## Ba1 Rh2 Th1 (P-6m2, #187)
r2SCAN meta-GGA results
volume of the unit cell (Z = 1): 106.4 Å³

## orthorhombic barium carbonate (Pnma)
GGA-PBE results
volume of the unit cell: 315.2 Å³
number of formula units Z: 4

## ZrZn2Ge (I4/mmm)
MS-PBEl results
volume of the conventional unit cell (Z = 2): 137.3 Å³

## BiSnCuCo (P3m1)
GGA-PBE results
conventional cell volume: 77.29 Å³
number of formula units Z: 1
volume per atom: 19.32 Å³

## Ti<sub>3</sub>Pt<sub>2</sub>Si<sub>4</sub> (P3m1)
HSE06 hybrid DFT results
cell volume V (Z = 1): 147.1 Å³
volume per atom: 16.35 Å³

## Ga<sub>4</sub>PAsBiSb (Pm)
GGA-PBEsol results
conventional cell volume: 409.7 Å³
number of formula units Z: 2

## Ti<sub>5</sub>HfC<sub>3</sub>N<sub>3</sub> (Cm)
r2SCAN meta-GGA results
conventional cell volume: 245.7 Å³
number of formula units Z: 2

## C26H22N4O10Zn2 (P-1)
r2SCAN+rVV10 results
unit cell volume: 617.0 Å³
number of formula units Z: 1

## Ga2At3 (I41/amd)
r2SCAN meta-GGA results
volume of the unit cell: 757.0 Å³
number of atoms in the cell: 20

## ZnHgTl<sub>2</sub>F<sub>6</sub> (R-3)
r2SCAN meta-GGA results
volume of the unit cell (hexagonal axes, 30 atoms): 478.2 Å³

## Nb<sub>3</sub>C<sub>2</sub>N (Immm)
GGA-PBEsol results
volume of the conventional unit cell: 130.3 Å³
number of atoms in the cell: 12
volume per atom: 10.86 Å³

## Rb2NaGaO3 (C2/m)
r2SCAN meta-GGA results
cell volume: 487.5 Å³
number of formula units Z: 4